Computed values

stage-2 lithiated graphite (LiC12), (0001) facet, top layer 6 C, then Li; r2SCAN+rVV10; work function: 3.28 eV
Lu5Ru2O12 (C2/m), (001) facet, top layer half a layer of Ru, then 2 O; r²SCAN; work function: 5.70 eV
ZnNi2O4 (I41/a), (110) facet, top layer O, then Ni2O2; r²SCAN; work function: 6.07 eV
SrPtZn (Cmcm), (112) surface; r²SCAN; work function: 2.81 eV
L10 FePt (P4/mmm), (101) facet, top layer FePt, then FePt; r²SCAN; work function: 4.74 eV
Zr2CoGe (P21/m), (001) surface, 6.9 Å film; SOGGA; work function: 3.00 eV
Hf6(CN2)C2N3 (P-3m1), (01-12) facet; r²SCAN; work function: 3.18 eV
Zr2Fe (I4/mcm), (110) facet, top layer half a layer of Zr, then Zr; r²SCAN; work function: 3.37 eV
CaGa2P2 (P63/mmc), (10-10) facet; r2SCAN+rVV10; work function: 3.58 eV
LiNb10O18 (P21/c), (100) surface; r²SCAN; work function: 4.42 eV
IrSb (P63/mmc), (10-11) facet, top layer half a layer of Ir, then Sb; r²SCAN; work function: 4.54 eV
Co3Ni (P63/mmc), (10-10) facet, thickness t = 8.5 Å; GGA-PBEsol; work function: 4.94 eV
Ti2VIn (P4/mmm), (101) surface, ending in V over Ti; r²SCAN; work function: 3.50 eV
Fe5B3 (I4/mcm), (001) facet; r²SCAN; work function: 4.87 eV
Pr2Ir3Al (R-3m), (20-25) surface; r²SCAN; work function: 3.37 eV
Ti2VO4 (Fdd2), (100) surface; r²SCAN; work function: 3.61 eV